LaRh₂Ge₂ in P4/nmm, tetragonal by r²SCAN → reflectance at 450 nm 43 %, reflectance at 550 nm 44 %, reflectance at 633 nm 49 %, reflectance at 650 nm 51 %
BaSrCu₂Ge₂ in P-3m1, trigonal by r²SCAN → reflectance at 450 nm 41 %, reflectance at 550 nm 60 %, reflectance at 633 nm 59 %, reflectance at 650 nm 59 %